Simulation summary

[strained cells' levels (r²SCAN, without spin-orbit coupling)] ordered Sn0.5Ge0.5Se (R3m), temperature: 900, bands: hse06, carriers: electrons, doping: 19: deformation potential Ξ of the conduction band = 2.5 eV